First-principles data

Q: What does r2SCAN shifted to the HSE06 gap give for K4OsO4 in I4/m?
A: The theoretical onset energy in excess of the band gap E_g is 0.02 eV, the 589 nm absorption coefficient due to k-conserving transitions is 0.00 per μm and the ideal solar cell efficiency for a 0.5 μm thick absorber with direct absorption only is 3.4 %.